Computed values

1. orthorhombic ordered Ga₀.₇₅Al₀.₂₅ (#44): r²SCAN imaginary part of the dielectric constant due to interband transitions at 0.5 eV 208, imaginary part of the dielectric constant due to interband transitions at 0.75 eV 134, imaginary part of the dielectric constant due to interband transitions at 1 eV 74, imaginary part of the dielectric constant due to interband transitions at 1.25 eV 36, imaginary part of the dielectric constant due to interband transitions at 1.5 eV 20, imaginary part of the dielectric constant due to interband transitions at 2 eV 8.1
2. CrRh5Pt2 (I4/mmm): r²SCAN imaginary part of the dielectric constant due to interband transitions at 3 eV 18, imaginary part of the dielectric constant due to interband transitions at 5 eV 4.6
3. tetragonal AuGe₅Se₄ (#139): r²SCAN imaginary part of the dielectric constant due to interband transitions at 3 eV 19, imaginary part of the dielectric constant due to interband transitions at 5 eV 3.6
4. orthorhombic Ir₅NbTi₂ (#55): r²SCAN imaginary part of the dielectric constant due to interband transitions at 0.5 eV 69, imaginary part of the dielectric constant due to interband transitions at 0.75 eV 58, imaginary part of the dielectric constant due to interband transitions at 1 eV 47, imaginary part of the dielectric constant due to interband transitions at 1.25 eV 47, imaginary part of the dielectric constant due to interband transitions at 1.5 eV 35, imaginary part of the dielectric constant due to interband transitions at 2 eV 31
5. rhombohedral La₂CaN (#166): r2SCAN+rVV10 imaginary part of the dielectric constant due to interband transitions at 3 eV 3.5, imaginary part of the dielectric constant due to interband transitions at 5 eV 4.8
6. Mg4PdGa3 (P4/mmm): r²SCAN imaginary part of the dielectric constant due to interband transitions at 3 eV 11, imaginary part of the dielectric constant due to interband transitions at 5 eV 4.2
7. monoclinic Zn₂Rh₃Sc₂ (#12): r²SCAN imaginary part of the dielectric constant due to interband transitions at 0.5 eV 69, imaginary part of the dielectric constant due to interband transitions at 0.75 eV 57, imaginary part of the dielectric constant due to interband transitions at 1 eV 32, imaginary part of the dielectric constant due to interband transitions at 1.25 eV 30, imaginary part of the dielectric constant due to interband transitions at 1.5 eV 24, imaginary part of the dielectric constant due to interband transitions at 2 eV 17
8. AuCu3-type Pt₃Lu: r²SCAN imaginary part of the dielectric constant due to interband transitions at 0.5 eV 12, imaginary part of the dielectric constant due to interband transitions at 0.75 eV 18, imaginary part of the dielectric constant due to interband transitions at 1 eV 21, imaginary part of the dielectric constant due to interband transitions at 1.25 eV 22, imaginary part of the dielectric constant due to interband transitions at 1.5 eV 15, imaginary part of the dielectric constant due to interband transitions at 2 eV 17
9. tetragonal Ag₂SrP₂ (#139): r²SCAN imaginary part of the dielectric constant due to interband transitions at 0.5 eV 11, imaginary part of the dielectric constant due to interband transitions at 0.75 eV 10, imaginary part of the dielectric constant due to interband transitions at 1 eV 10, imaginary part of the dielectric constant due to interband transitions at 1.25 eV 9.5, imaginary part of the dielectric constant due to interband transitions at 1.5 eV 9.2, imaginary part of the dielectric constant due to interband transitions at 2 eV 11
10. orthorhombic In₄RuBa (#51): r²SCAN imaginary part of the dielectric constant due to interband transitions at 3 eV 13, imaginary part of the dielectric constant due to interband transitions at 5 eV 7.2
11. orthorhombic Zn₂MgY₆ (#71): r²SCAN imaginary part of the dielectric constant due to interband transitions at 3 eV 8.5, imaginary part of the dielectric constant due to interband transitions at 5 eV 4.7
12. tetragonal SnIn₅Sr₂ (#107): r²SCAN imaginary part of the dielectric constant due to interband transitions at 0.5 eV 23, imaginary part of the dielectric constant due to interband transitions at 0.75 eV 25, imaginary part of the dielectric constant due to interband transitions at 1 eV 43, imaginary part of the dielectric constant due to interband transitions at 1.25 eV 58, imaginary part of the dielectric constant due to interband transitions at 1.5 eV 35, imaginary part of the dielectric constant due to interband transitions at 2 eV 20
13. tetragonal GaAu₄Ba₂Si₃ (#115): r²SCAN imaginary part of the dielectric constant due to interband transitions at 0.5 eV 47, imaginary part of the dielectric constant due to interband transitions at 0.75 eV 32, imaginary part of the dielectric constant due to interband transitions at 1 eV 22, imaginary part of the dielectric constant due to interband transitions at 1.25 eV 19, imaginary part of the dielectric constant due to interband transitions at 1.5 eV 16, imaginary part of the dielectric constant due to interband transitions at 2 eV 13
14. monoclinic VNaTe₂ (#12): r2SCAN+rVV10 imaginary part of the dielectric constant due to interband transitions at 3 eV 6.7, imaginary part of the dielectric constant due to interband transitions at 5 eV 6.1
15. Ba2Cu6GaSi (R-3m): r²SCAN imaginary part of the dielectric constant due to interband transitions at 0.5 eV 70, imaginary part of the dielectric constant due to interband transitions at 0.75 eV 54, imaginary part of the dielectric constant due to interband transitions at 1 eV 31, imaginary part of the dielectric constant due to interband transitions at 1.25 eV 23, imaginary part of the dielectric constant due to interband transitions at 1.5 eV 22, imaginary part of the dielectric constant due to interband transitions at 2 eV 12
16. Nb5Zn (Cmmm): r²SCAN imaginary part of the dielectric constant due to interband transitions at 0.5 eV 109, imaginary part of the dielectric constant due to interband transitions at 0.75 eV 68, imaginary part of the dielectric constant due to interband transitions at 1 eV 50, imaginary part of the dielectric constant due to interband transitions at 1.25 eV 37, imaginary part of the dielectric constant due to interband transitions at 1.5 eV 37, imaginary part of the dielectric constant due to interband transitions at 2 eV 27
17. tetragonal AuRh₂Ta (#123): r²SCAN imaginary part of the dielectric constant due to interband transitions at 3 eV 34, imaginary part of the dielectric constant due to interband transitions at 5 eV 8.0
18. tetragonal InRh₅Ca₂Si₂ (#127): r²SCAN imaginary part of the dielectric constant due to interband transitions at 0.5 eV 44, imaginary part of the dielectric constant due to interband transitions at 0.75 eV 27, imaginary part of the dielectric constant due to interband transitions at 1 eV 36, imaginary part of the dielectric constant due to interband transitions at 1.25 eV 27, imaginary part of the dielectric constant due to interband transitions at 1.5 eV 21, imaginary part of the dielectric constant due to interband transitions at 2 eV 19
19. Ba3Sn2N2 (P21/m): r2SCAN+rVV10 imaginary part of the dielectric constant due to interband transitions at 3 eV 8.4, imaginary part of the dielectric constant due to interband transitions at 5 eV 5.7
20. CaLaCu2 (P63/mmc): r²SCAN imaginary part of the dielectric constant due to interband transitions at 0.5 eV 40, imaginary part of the dielectric constant due to interband transitions at 0.75 eV 23, imaginary part of the dielectric constant due to interband transitions at 1 eV 28, imaginary part of the dielectric constant due to interband transitions at 1.25 eV 26, imaginary part of the dielectric constant due to interband transitions at 1.5 eV 24, imaginary part of the dielectric constant due to interband transitions at 2 eV 11
21. monoclinic La₆SiSe₂S₃ (#12): r2SCAN+rVV10 imaginary part of the dielectric constant due to interband transitions at 0.5 eV 49, imaginary part of the dielectric constant due to interband transitions at 0.75 eV 12, imaginary part of the dielectric constant due to interband transitions at 1 eV 5.3, imaginary part of the dielectric constant due to interband transitions at 1.25 eV 3.8, imaginary part of the dielectric constant due to interband transitions at 1.5 eV 4.3, imaginary part of the dielectric constant due to interband transitions at 2 eV 5.2
22. trigonal PuTbPBr₂ (#156): r2SCAN+rVV10 imaginary part of the dielectric constant due to interband transitions at 0.5 eV 4.7, imaginary part of the dielectric constant due to interband transitions at 0.75 eV 10, imaginary part of the dielectric constant due to interband transitions at 1 eV 18, imaginary part of the dielectric constant due to interband transitions at 1.25 eV 6.2, imaginary part of the dielectric constant due to interband transitions at 1.5 eV 4.8, imaginary part of the dielectric constant due to interband transitions at 2 eV 2.2
23. rhombohedral Y₂CSb (#166): r²SCAN imaginary part of the dielectric constant due to interband transitions at 0.5 eV 13, imaginary part of the dielectric constant due to interband transitions at 0.75 eV 17, imaginary part of the dielectric constant due to interband transitions at 1 eV 9.6, imaginary part of the dielectric constant due to interband transitions at 1.25 eV 16, imaginary part of the dielectric constant due to interband transitions at 1.5 eV 17, imaginary part of the dielectric constant due to interband transitions at 2 eV 11
24. tetragonal FeMnLaC₂ (#119): r²SCAN imaginary part of the dielectric constant due to interband transitions at 0.5 eV 39, imaginary part of the dielectric constant due to interband transitions at 0.75 eV 35, imaginary part of the dielectric constant due to interband transitions at 1 eV 29, imaginary part of the dielectric constant due to interband transitions at 1.25 eV 23, imaginary part of the dielectric constant due to interband transitions at 1.5 eV 23, imaginary part of the dielectric constant due to interband transitions at 2 eV 17
25. monoclinic Pd₅Se₂ (#15): r²SCAN imaginary part of the dielectric constant due to interband transitions at 3 eV 12, imaginary part of the dielectric constant due to interband transitions at 5 eV 5.3
26. cubic NbFe₂Ge (#225): r²SCAN imaginary part of the dielectric constant due to interband transitions at 0.5 eV 29, imaginary part of the dielectric constant due to interband transitions at 0.75 eV 24, imaginary part of the dielectric constant due to interband transitions at 1 eV 23, imaginary part of the dielectric constant due to interband transitions at 1.25 eV 24, imaginary part of the dielectric constant due to interband transitions at 1.5 eV 24, imaginary part of the dielectric constant due to interband transitions at 2 eV 23
27. tetragonal CoFe₄B₂P (#140): r²SCAN imaginary part of the dielectric constant due to interband transitions at 3 eV 13, imaginary part of the dielectric constant due to interband transitions at 5 eV 7.8
28. orthorhombic Sn₄Pd₄Ca₃ (#71): r²SCAN imaginary part of the dielectric constant due to interband transitions at 0.5 eV 51, imaginary part of the dielectric constant due to interband transitions at 0.75 eV 48, imaginary part of the dielectric constant due to interband transitions at 1 eV 34, imaginary part of the dielectric constant due to interband transitions at 1.25 eV 19, imaginary part of the dielectric constant due to interband transitions at 1.5 eV 13, imaginary part of the dielectric constant due to interband transitions at 2 eV 7.5
29. orthorhombic InAgCu (#46): r²SCAN imaginary part of the dielectric constant due to interband transitions at 0.5 eV 22, imaginary part of the dielectric constant due to interband transitions at 0.75 eV 69, imaginary part of the dielectric constant due to interband transitions at 1 eV 58, imaginary part of the dielectric constant due to interband transitions at 1.25 eV 50, imaginary part of the dielectric constant due to interband transitions at 1.5 eV 48, imaginary part of the dielectric constant due to interband transitions at 2 eV 25
30. tetragonal Cu₆Sr₂Sb₅ (#139): r²SCAN imaginary part of the dielectric constant due to interband transitions at 3 eV 14, imaginary part of the dielectric constant due to interband transitions at 5 eV 8.3
31. rhombohedral SnY₂Te (#166): r2SCAN+rVV10 imaginary part of the dielectric constant due to interband transitions at 3 eV 9.3, imaginary part of the dielectric constant due to interband transitions at 5 eV 8.2
32. ScCoCu (Imma): r²SCAN imaginary part of the dielectric constant due to interband transitions at 3 eV 13, imaginary part of the dielectric constant due to interband transitions at 5 eV 7.7